trigonal GeSn$_2$S$_5$Se (P3m1) by MACE-MPA-0+D3(BJ) (machine-learned potential) -> unit-cell volume (9 atoms) 198.4 Å³
tetragonal Ba$_2$IrO$_4$ (I4/mmm) by BEEF-vdW -> unit-cell volume (14 atoms) 223.3 Å³
rhombohedral Na$_4$Er$_3$InO$_8$ (R$\bar{3}$m) by r2SCAN -> unit-cell volume (hexagonal axes, 48 atoms) 630.2 Å³
rhombohedral Sr$_6$Ca$_2$N$_4$Se (R3m) by PBEsol -> unit-cell volume (hexagonal axes, 39 atoms) 1012 Å³
orthorhombic GaTaO$_4$ (Pnc2) by r2SCAN -> unit-cell volume 128.0 Å³, number of atoms in the cell 12
orthorhombic ZnThO$_3$ (Pnma) by r2SCAN -> unit-cell volume (20 atoms) 250.8 Å³, volume per atom 12.54 Å³
orthorhombic Zr$_2$S (Cmcm) by PBEsol -> unit-cell volume (Z = 4) 237.0 Å³
trigonal Y$_3$AlIn$_2$N$_6$ (P31m) by PET-OMat-S (machine-learned potential) -> unit-cell volume (Z = 1) 193.7 Å³
monoclinic Mg$_3$CdHg$_2$Te$_6$ (Pm) by PBE -> unit-cell volume (12 atoms) 426.5 Å³
Sc2NiSi4 (Ibam) by PBEsol -> unit-cell volume (Z = 4) 456.1 Å³
Sn3C2Ge (I-4m2) by PET-MAD-S 1.6 (machine-learned potential) -> unit-cell volume (12 atoms) 235.4 Å³, volume per atom 19.61 Å³
triclinic C$_6$H$_6$N$_4$O$_2$ (P$\bar{1}$) by rVV10 -> unit-cell volume (Z = 2) 327.0 Å³
ScIn3N4 (Cm) by PBEsol -> unit-cell volume (16 atoms) 242.6 Å³, volume per atom 15.16 Å³
tetragonal Ti$_4$CN$_3$ (I4/mmm) by r2SCAN -> unit-cell volume 154.2 Å³, number of atoms in the cell 16
Na2LiAlI4 (I4/mmm) by PBEsol -> unit-cell volume (Z = 2) 502.7 Å³, volume per atom 31.42 Å³
cubic Fe$_5$Co$_3$ (Im$\bar{3}$m) by r2SCAN -> unit-cell volume 182.6 Å³, number of atoms in the cell 16
rhombohedral MgMn(CO$_3$)$_2$ (R$\bar{3}$) by r²SCAN+U -> unit-cell volume (hexagonal axes) 293.7 Å³, number of formula units Z 3
η-AuSn4 (Ccce) by PBEsol -> unit-cell volume (Z = 4) 496.7 Å³, volume per atom 24.83 Å³
alpha-cristobalite GeO2 (P41212) by PW91 -> unit-cell volume 189.7 Å³, number of atoms in the cell 12
NiAu (P4/nmm) by PBEsol -> unit-cell volume (4 atoms) 54.80 Å³, volume per atom 13.70 Å³
trigonal In$_2$Al$_4$As$_5$Sb (P3m1) by r2SCAN -> unit-cell volume 308.8 Å³, number of atoms in the cell 12, volume per atom 25.74 Å³
NbVCr (Imma) by r2SCAN -> unit-cell volume 173.3 Å³, number of atoms in the cell 12, volume per atom 14.44 Å³
monoclinic ScTiSbO$_6$ (P2$_1$) by r²SCAN+rVV10 -> unit-cell volume (Z = 8) 807.1 Å³
monoclinic In$_5$GaAl$_4$P$_{10}$ (Pm) by MACE-MPA-0+D3(BJ) (machine-learned potential) -> unit-cell volume 458.5 Å³, number of formula units Z 1